| compound | space group | method | result | experiment |
|---|---|---|---|---|
| RbGa3(SeO3)2F6 | P63mc | r²SCAN | molar heat capacity at constant volume at 50 K 77 J/(mol K); molar heat capacity at constant volume at 100 K 167 J/(mol K); molar heat capacity at constant volume at 200 K 292 J/(mol K); molar heat capacity at constant volume at 298 K 355 J/(mol K); molar heat capacity at constant volume at 600 K 418 J/(mol K); molar heat capacity at constant volume at 1000 K 437 J/(mol K) | - |
| BaPdGa | P4/nmm, #129 | r²SCAN+rVV10 | ΔE_hull 58 meV atom⁻¹; crystal binding energy relative to isolated atoms 3.87 eV per atom; electronic DOS g(EF) 0.63 per eV per atom; bare Sommerfeld coefficient 4.47 mJ/(mol K²); ρ 6.34 g/cm³ | - |
| ScCo2In | Cmmm, #65 | PBEsol+DMFT | Sommerfeld coefficient γ 2.228 mJ/(mol K²) | - |
| MnPd9Bi2 | P4/mmm | r²SCAN | ΔE_hull 0.0 meV atom⁻¹; crystal binding energy relative to isolated atoms 4.01 eV per atom; electronic DOS g(EF) 0.23 per eV per atom; bare Sommerfeld coefficient 6.5 mJ/(mol K²); ρ 12.05 g/cm³; ΔHf (incl. SOC) -0.250 eV per atom | - |
| stannite CuZn2InSe4 | - | r²SCAN | molar heat capacity at constant volume at 50 K 72.0 J/(mol K); molar heat capacity at constant volume at 100 K 137.6 J/(mol K); molar heat capacity at constant volume at 200 K 180.0 J/(mol K); molar heat capacity at constant volume at 298 K 190.4 J/(mol K); molar heat capacity at constant volume at 600 K 196.8 J/(mol K); molar heat capacity at constant volume at 1000 K 198.4 J/(mol K) | - |
| WN | Pnma, #62 | r²SCAN | ΔE_hull 215 meV atom⁻¹; crystal binding energy relative to isolated atoms 6.64 eV per atom; electronic DOS g(EF) 0.35 per eV per atom; bare Sommerfeld coefficient 1.66 mJ/(mol K²); ρ 16.17 g/cm³; ΔHf (incl. SOC) -0.235 eV per atom | WN (phase not stated): density = 15940 kg/m³, or 15.94 g/cm³, formation enthalpy = -24 kJ/mol |
| Sc4GeSbTe2 | P2/m, #10 | r²SCAN | ΔE_hull 15 meV atom⁻¹; crystal binding energy relative to isolated atoms 4.61 eV per atom; electronic DOS g(EF) 0.32 per eV per atom; bare Sommerfeld coefficient 6.00 mJ/(mol K²); ρ 5.33 g/cm³; ΔHf (incl. SOC) -1.218 eV per atom | - |
| B2PBi | R3m, #160 | GGA-PBEsol | lowest zone-centre optic mode frequency (negative when imaginary) 122.7 1/cm; coefficient of linear expansion at 300 K averaged over the three principal axes 5.161 ppm/°C; α⊥c(300 K) 5.258 ppm/°C; linear thermal expansivity along c at 300 K 4.966 ppm/°C; Grüneisen γ(300 K) 0.917; Cp at 300 K 72.40 J/(mol K) | - |